{"formula": "Bi8Ga14TiRuO36", "sg": "P2, no. 3", "xc": "r²SCANh", "unit cell volume [Å³]": 782.4, "number of atoms in the cell": 60, "volume per atom [Å³]": 13.04}
{"formula": "Pb2TiTaO6", "sg": "P4/mmm, no. 123", "xc": "r²SCAN", "unit cell volume (Z = 1) [Å³]": 128.7}